Calculated properties

1. Ca2Sc2Si2O in I4/mmm: r2SCAN with spin–orbit coupling (remark: The undoped crystal's own electrons and holes change the coefficient by 10 μV/K or more up to 10²⁰ per cm³ at 300 K, up to 10²⁰ at 600 K and up to 10²¹ at 900 K, and the second set's often at heavier doping and lower temperature too. Those values, of which some even have their sign reversed, hang on the overlap, and on giving electrons and holes the same relaxation time. r2SCAN can close a real gap) undoped Seebeck coefficient (a, 300 K) -40 μV/K, undoped Seebeck coefficient (a, 600 K) -41 μV/K, undoped Seebeck coefficient (a, 900 K) -30 μV/K, undoped Seebeck coefficient (c, 300 K) 42 μV/K, undoped Seebeck coefficient (c, 600 K) 69 μV/K, undoped Seebeck coefficient (c, 900 K) 81 μV/K
2. Sn2GeTe3 in Pm, Mössbauer hyperfine parameters of 119Sn: r2SCAN+rVV10 mean isomer shift against CaSnO3 or SnO2 3.42 mm/s
3. glassy Ta0.69La0.31O2.19: DFT (r2SCAN) (remark: a learned potential made the glass) static dielectric constant 18.866
4. RbNaZn2P2 in P4mm: hybrid DFT (HSE06) calculated band gap 1.22 eV
5. KAgRhF6 in P312: hybrid DFT (HSE06) sizes of the largest moments within atomic spheres (Rh) 0.62 μB
6. Co3PdSb8 in P2/m: DFT (r2SCAN) volume 21.0 Å³ per atom
7. Sc3S4 in Cmmm: SevenNet-0 (machine-learned potential) formation energy -1.95 eV per atom
8. type-II clathrate CsNa2Si17: DFT (r2SCAN) states at the Fermi level per eV per atom of its element (Si 3p) 0.20
9. MgSO3 in P21/c: r2SCAN shifted to the HSE06 gap refractive index at long wavelengths 1.70, electronic permittivity 2.88, refractive index at 589 nm 1.72, birefringence at long wavelengths 0.102, birefringence at 589 nm 0.109, Abbe number 55
10. CaMg3SiN4 in I4_1/a, P incorporated on the Si sublattice: r2SCAN with HSE06 band edges transition level above valence band (+1/0) 3.50 eV, transition level below conduction band (+1/0) 0.21 eV
11. Ca5Te4S in Immm: hybrid DFT (HSE06) calculated band gap 2.22 eV
12. LiNiAlF6 in P42nm: hybrid DFT (HSE06) sizes of the largest moments within atomic spheres (Ni) 1.77 μB
13. Cs2YbCl4 in I4/mmm: r2SCAN+rVV10 rms displacement at 298 K (Cs, c) 0.144 Å, rms displacement at 298 K (Cs, perpendicular to c) 0.185 Å, rms displacement at 298 K (Yb, c) 0.137 Å, rms displacement at 298 K (Yb, perpendicular to c) 0.108 Å, rms displacement at 298 K (Cl, c) 0.171 Å, rms displacement at 298 K (Cl, perpendicular to c) 0.186 Å
14. NdAlO3 perovskite in R-3c, start: r²SCAN: GW (G0W0 from r2SCAN) (remark: 4f levels left out) calculated band gap 6.65 eV
15. CoPd2O6 in P-31m: r2SCAN+U+rVV10 shifted to the HSE06 gap refractive index at long wavelengths 2.98, electronic permittivity 8.85, refractive index at 589 nm 3.36, birefringence at long wavelengths 0.736, birefringence at 589 nm 0.896, onset of direct absorption at 1 per μm 2.61 eV
16. SrSiF6 in Fm-3m: hybrid DFT (HSE06) calculated band gap 9.32 eV
17. γ-Ti3O5 in C2/c, (132) face, outermost layer Ti3O5, subsurface Ti3O5: DFT (r2SCAN) work function 3.67 eV
18. C15 YAl2: DFT (r2SCAN) states at the Fermi level 0.60 per eV per atom
19. TiCo2Ga5 in I4/mmm: DFT (r2SCAN) electrons per atom (filled shells, Ga 4p) 2.2, band centre from the Fermi level (filled shells, Ga 4p) -4.33 eV
20. Ni3Al on AlGaN2(0001): r2SCAN with HSE06 band edges (remark: this method failed its lab check) electron barrier 2.15 eV, hole barrier 2.03 eV
21. BS in P-3m1: r2SCAN+rVV10 field gradient Vzz (B) -1.93 ×10²¹ V/m², field gradient's asymmetry (B) 0.00, quadrupole coupling size (B) 1.90 MHz, highest NQR line (B) 0.949 MHz, field gradient Vzz (S) -11.6 ×10²¹ V/m², field gradient's asymmetry (S) 0.00
22. MgZn3Hg2S5Se in Cm: LAK (remark: doubtful: it includes the strain energy of another functional's geometry) formation energy -0.80 eV per atom
23. AlGaAs (75% Al)/Al0.9375Ga0.0625As0.875P0.125 heterojunction on a (001) GaAs substrate: HSE06 with spin–orbit coupling electron barrier from the first layer into the second -0.158 eV, hole barrier from the first layer into the second 0.162 eV, calculated first layer's gap 1.961 eV, calculated second layer's gap 1.964 eV
24. CaCu2HfS4 in I222, pressurized to 3 GPa: DFT (r2SCAN) volume 19.4 Å³ per atom